First-principles data

revPBE gives InBSb₂ in P3m1 a cell volume (Z = 1) of 108.6 Å³ and a volume per atom of 27.16 Å³. AM05 gives HfZrTiMoSi₈ in P2 a cell volume (12 atoms) of 175.4 Å³. DFT-HSE06 predicts that Ge₇Se in P2/m has a cell volume of 784.0 Å³ and a number of atoms in the cell of 32. DFT-r2SCAN predicts that BaLa2Co in R-3m has a cell volume (hexagonal axes) of 450.8 Å³, a number of atoms in the cell of 12 and a volume per atom of 37.57 Å³.